Computed values

Calculations on CuMg2AlSe4 (space group I-4) with r²SCAN yield a total spin moment per formula unit of 0.00 μB. With rMS-RPBEl, we obtain for LiMnC2O6 (space group R-3) (remark: another spin order may be lower) a total magnetic moment of 4.0 μB per formula unit. With r2SCAN+D4, we obtain for Hf2GeTe2 (space group R-3m) a magnetic moment of 0.00 μB per formula unit. With r²SCAN, we obtain for BaCu4O4 (space group P4/nbm) (remark: the magnetic order is undecided) a magnetic moment per formula unit of 2.00 μB. With r²SCAN, we obtain for Bi2Fe2K2O7 (space group P-3m1) a net magnetic moment of 0.00 μB/formula unit. With r²SCAN, we obtain for GaNi9Zn2 (space group P4/mmm) a total magnetic moment of 3.87 μB per formula unit. With r2SCAN+U, we obtain for Fe4Li5MoO10 (space group C2/m) a magnetic moment of 17.0 μB per formula unit. Calculations on CoZn8 (space group P-62m) with GGA-PBEsol yield a total magnetic moment per formula unit of 0.00 μB. Calculations on V3Mn4Al (space group Im-3m) with r²SCAN yield a magnetic moment per formula unit of 4.01 μB. With MGGAC, we obtain for spinel MgO4V2 (remark: not the ground state) a magnetic moment of 4.00 μB/formula unit. With HSE, we obtain for Zr2Ta2CoIrSi4 (space group C222) (remark: another spin order may be lower) a magnetic moment of 3.25 μB/formula unit. With r²SCAN, we obtain for D019 Fe3Sn (space group P63/mmc) a magnetic moment per formula unit of 7.98 μB. Calculations on C4CoFeMn2 (space group I-4) with r²SCAN (remark: another spin order may be lower) yield a total spin moment of 3.11 μB per formula unit. With rev-vdW-DF2, we obtain for Mo2Se8SnV (space group P3m1) (remark: another spin order may be lower) a net magnetic moment of 0.94 μB/formula unit. Calculations on MnPt6Ti5 (space group Immm) with r²SCAN yield a total magnetic moment of 0.55 μB/formula unit. With DFT-LDA, we obtain for full-Heusler Co2FeGe a net moment per formula unit of 5.34 μB.